Compound; Space group; Theory; Result
WTi; Pmm2; DFT-LDA; "cell volume 124.6 Å³; number of atoms in the cell 8; volume per atom 15.57 Å³"
Y2Sc2InN5; R3m; PET-OMat-S+D3(BJ) (machine-learned potential); "cell volume (hexagonal axes, 30 atoms) 382.6 Å³; volume per atom 12.75 Å³"
K4Tl3Br8; C2/m; r2SCAN+rVV10; "cell volume 1060 Å³; number of atoms in the cell 30; volume per atom 35.34 Å³"
GaAgO2; I-42d; SevenNet-l3i5 (machine-learned potential); cell volume (16 atoms) 226.7 Å³
hcp Cd; -; PET-OMAD-S (machine-learned potential); "cell volume 41.93 Å³; number of atoms in the cell 2"
In4PAs3; I-42m; DFT (PBEsol); "cell volume 875.0 Å³; number of formula units Z 4"
AcAs; Pm-3m; r2SCAN+rVV10; "cell volume 57.20 Å³; number of atoms in the cell 2"
K2Ca6Si4O15; P2/c; r2SCAN meta-GGA; "cell volume 702.0 Å³; number of atoms in the cell 54"
InGaPSb; C2/m; DFT (PBEsol); cell volume (8 atoms) 170.6 Å³
Ni21Ge2B6; Fm-3m; r2SCAN meta-GGA; "cell volume 1116 Å³; number of formula units Z 4"
Mg3NF3; Pm-3m; DFT-LDA; "cell volume 71.84 Å³; number of formula units Z 1"
GaZnYbH; P4/nmm; r2SCAN meta-GGA; cell volume (8 atoms) 120.8 Å³
Ba(IO3)2·H2O; C2/c; r2SCAN meta-GGA; cell volume (48 atoms) 719.5 Å³
Ga5NiMn4; P4/mmm; DFT (PBEsol); cell volume (Z = 1) 125.8 Å³
gamma-GaSe; R3m; SevenNet-0+D3(BJ) (machine-learned potential); "cell volume (hexagonal axes) 297.6 Å³; number of atoms in the cell 12"
Li2CsKS2; P4mm; AM05; cell volume (6 atoms) 147.6 Å³
Y2InGe2; P4/mbm; r2SCAN meta-GGA; "cell volume 228.1 Å³; number of formula units Z 2; volume per atom 22.81 Å³"
Bi2In3SbS6; Cm; vdW-DF2; "cell volume 735.5 Å³; number of atoms in the cell 24"
Ca2AlTaO6; R-3; r2SCAN meta-GGA; "cell volume (hexagonal axes) 333.3 Å³; number of atoms in the cell 30"
PbFCl-type CaClF; -; rev-vdW-DF2; cell volume (Z = 2) 101.8 Å³
ZnNaAs; P6_3/mmc; MS2; "cell volume 128.6 Å³; number of formula units Z 2"
wurtzite GaSb; P63mc; DFT (PBE); cell volume (4 atoms) 120.0 Å³
V3SrO8; C2/m; DFT (PBEsol); cell volume (24 atoms) 336.5 Å³
HfZrAs3Se; P4mm; DFT (PBE); "cell volume 117.2 Å³; number of formula units Z 1; volume per atom 19.53 Å³"